Task: estimate the r²SCAN result for Au1 Zn8 (space group I4/mmm, No. 139).
Answer: mean Bader basin volume (Au) 20.9 Å³ and mean Bader basin volume (Zn) 13.7 Å³

Q: What does r²SCAN give for LaNi4Ga8 (space group I4/mmm)?
A: The mean Bader basin volume (La) is 19.9 Å³, the mean Bader basin volume (Ni) is 13.2 Å³ and the mean Bader basin volume (Ga) is 14.8 Å³.

Task: estimate the r²SCAN result for Nb1 Pt1 Ru1 Ta1 (space group Pmmm, No. 47).
Answer: mean Bader basin volume (Ta) 13.6 Å³, mean Bader basin volume (Nb) 13.2 Å³, mean Bader basin volume (Ru) 17.1 Å³ and mean Bader basin volume (Pt) 19.8 Å³

Q: What does r²SCAN give for Pt1 Rh1 Ta2 (space group Cmmm, No. 65)?
A: The mean Bader basin volume (Ta) is 13.6 Å³, the mean Bader basin volume (Rh) is 17.1 Å³ and the mean Bader basin volume (Pt) is 19.1 Å³.

Q: What does r²SCAN give for Au1 Co1 Rh2 Sc4 (space group R-3m, No. 166)?
A: The mean Bader basin volume (Sc) is 10.5 Å³, the mean Bader basin volume (Co) is 19.4 Å³, the mean Bader basin volume (Rh) is 24.9 Å³ and the mean Bader basin volume (Au) is 25.8 Å³.

Task: estimate the r²SCAN+rVV10 result for KAl2(PO4)2(OH)·4H2O (space group Pba2).
Answer: mean Bader basin volume (K) 19.3 Å³, mean Bader basin volume (Al) 3.2 Å³, mean Bader basin volume (H) 1.7 Å³, mean Bader basin volume (P) 2.7 Å³ and mean Bader basin volume (O) 15.0 Å³

Task: estimate the r²SCAN result for Zr2TaZn6 (space group P6/mmm).
Answer: mean Bader basin volume (Zr) 15.3 Å³, mean Bader basin volume (Ta) 17.4 Å³ and mean Bader basin volume (Zn) 16.4 Å³

Task: estimate the r²SCAN result for Ge2 Nb1 Sc2 (space group P4/mbm, No. 127).
Answer: mean Bader basin volume (Sc) 11.5 Å³, mean Bader basin volume (Nb) 22.8 Å³ and mean Bader basin volume (Ge) 24.2 Å³

Task: estimate the r²SCAN result for lutetium niobate (space group P2/c, No. 13).
Answer: mean Bader basin volume (Lu) 11.3 Å³, mean Bader basin volume (Nb) 9.3 Å³ and mean Bader basin volume (O) 12.5 Å³

Task: estimate the r²SCAN+rVV10 result for Br6 K2 Tc1 (space group Fm-3m, No. 225).
Answer: mean Bader basin volume (K) 22.7 Å³, mean Bader basin volume (Tc) 13.7 Å³ and mean Bader basin volume (Br) 35.4 Å³

Q: What does r²SCAN+rVV10 give for AGSe (space group Pmn21, No. 31)?
A: The mean Bader basin volume (Ag) is 23.1 Å³, the mean Bader basin volume (Ga) is 15.3 Å³ and the mean Bader basin volume (Se) is 30.3 Å³.

Task: estimate the r²SCAN+rVV10 result for Np1 Rb2 Sb1 Te4 (space group P2/m, No. 10).
Answer: mean Bader basin volume (Rb) 30.1 Å³, mean Bader basin volume (Np) 24.2 Å³, mean Bader basin volume (Sb) 25.9 Å³ and mean Bader basin volume (Te) 48.3 Å³

Q: What does r²SCAN+U give for F5 O7 V6 (space group Pm, No. 6)?
A: The mean Bader basin volume (V) is 7.9 Å³, the mean Bader basin volume (O) is 12.6 Å³ and the mean Bader basin volume (F) is 11.6 Å³.

Q: What does r²SCAN give for Al1 Pt2 Sr1 Ti1 (space group I-4m2, No. 119)?
A: The mean Bader basin volume (Sr) is 17.8 Å³, the mean Bader basin volume (Ti) is 11.3 Å³, the mean Bader basin volume (Pt) is 32.0 Å³ and the mean Bader basin volume (Al) is 8.1 Å³.

Q: What does r²SCAN give for Li1 N2 Pu1 (space group I41/amd, No. 141)?
A: The mean Bader basin volume (Li) is 3.5 Å³, the mean Bader basin volume (Pu) is 16.0 Å³ and the mean Bader basin volume (N) is 16.1 Å³.

Q: What does r²SCAN give for Sr2Ag(BO3)2 (space group C2/m)?
A: The mean Bader basin volume (Ag) is 16.0 Å³, the mean Bader basin volume (Sr) is 16.4 Å³, the mean Bader basin volume (B) is 1.6 Å³ and the mean Bader basin volume (O) is 14.5 Å³.

Task: estimate the r²SCAN+rVV10 result for C24H32N10NiO10 (space group P-1, No. 2).
Answer: mean Bader basin volume (Ni) 9.2 Å³, mean Bader basin volume (C) 9.2 Å³, mean Bader basin volume (O) 17.7 Å³, mean Bader basin volume (N) 13.7 Å³ and mean Bader basin volume (H) 4.0 Å³

Q: What does r²SCAN give for Ir2 Sc5 (space group C2/c, No. 15)?
A: The mean Bader basin volume (Sc) is 14.1 Å³ and the mean Bader basin volume (Ir) is 38.9 Å³.

Q: What does r²SCAN+rVV10 give for Eu1 Mg1 Rb2 Sb2 (space group P-4m2, No. 115)?
A: The mean Bader basin volume (Rb) is 33.2 Å³, the mean Bader basin volume (Eu) is 23.4 Å³, the mean Bader basin volume (Mg) is 10.5 Å³ and the mean Bader basin volume (Sb) is 63.5 Å³.

Task: estimate the r²SCAN result for Cu1 Pd1 Se1 (space group C2/m, No. 12).
Answer: mean Bader basin volume (Cu) 11.4 Å³, mean Bader basin volume (Pd) 17.1 Å³ and mean Bader basin volume (Se) 20.4 Å³

Q: What does r²SCAN give for Zr3Cu (space group Cmcm)?
A: The mean Bader basin volume (Zr) is 20.3 Å³ and the mean Bader basin volume (Cu) is 20.8 Å³.

Q: What does r²SCAN give for Au3 Ga1 (space group Imm2, No. 44)?
A: The mean Bader basin volume (Au) is 19.1 Å³ and the mean Bader basin volume (Ga) is 12.2 Å³.

Task: estimate the r²SCAN result for Ir3 La6 Pd1 (space group P21/m, No. 11).
Answer: mean Bader basin volume (La) 25.9 Å³, mean Bader basin volume (Ir) 34.9 Å³ and mean Bader basin volume (Pd) 34.4 Å³

Q: What does r²SCAN give for Al1 Au1 S2 (space group C2/c, No. 15)?
A: The mean Bader basin volume (Au) is 24.2 Å³, the mean Bader basin volume (Al) is 4.7 Å³ and the mean Bader basin volume (S) is 23.5 Å³.

Q: What does r²SCAN give for Al6 Ca1 (space group P4/nbm, No. 125)?
A: The mean Bader basin volume (Ca) is 14.3 Å³ and the mean Bader basin volume (Al) is 20.8 Å³.

Q: What does r²SCAN give for La6 N1 Pd2 (space group P21/c, No. 14)?
A: The mean Bader basin volume (La) is 29.2 Å³, the mean Bader basin volume (Pd) is 33.2 Å³ and the mean Bader basin volume (N) is 15.1 Å³.

Q: What does r²SCAN give for Ag1 La4 N2 (space group Cmcm, No. 63)?
A: The mean Bader basin volume (La) is 24.9 Å³, the mean Bader basin volume (Ag) is 34.9 Å³ and the mean Bader basin volume (N) is 17.2 Å³.

Q: What does r²SCAN give for AgHg2AsO4 (space group Pbam)?
A: The mean Bader basin volume (Ag) is 19.7 Å³, the mean Bader basin volume (Hg) is 22.9 Å³, the mean Bader basin volume (As) is 7.9 Å³ and the mean Bader basin volume (O) is 14.9 Å³.

Q: What does r²SCAN+U give for C2 Ni1 O6 Sr1 (space group R-3, No. 148)?
A: The mean Bader basin volume (Sr) is 16.8 Å³, the mean Bader basin volume (Ni) is 8.9 Å³, the mean Bader basin volume (C) is 3.2 Å³ and the mean Bader basin volume (O) is 13.6 Å³.

Q: What does r²SCAN+rVV10 give for Ag1 Ce2 Cs3 Se6 (space group C2/m, No. 12)?
A: The mean Bader basin volume (Cs) is 37.1 Å³, the mean Bader basin volume (Ag) is 22.1 Å³, the mean Bader basin volume (Ce) is 19.7 Å³ and the mean Bader basin volume (Se) is 36.1 Å³.

Task: estimate the r²SCAN result for RhPdPt (space group P3m1).
Answer: mean Bader basin volume (Rh) 14.1 Å³, mean Bader basin volume (Pd) 14.3 Å³ and mean Bader basin volume (Pt) 15.8 Å³

Task: estimate the r²SCAN+rVV10 result for C8 Cs4 N8 S8 U1 (space group P4/n, No. 85).
Answer: mean Bader basin volume (Cs) 38.5 Å³, mean Bader basin volume (U) 16.5 Å³, mean Bader basin volume (C) 11.4 Å³, mean Bader basin volume (N) 18.2 Å³ and mean Bader basin volume (S) 32.7 Å³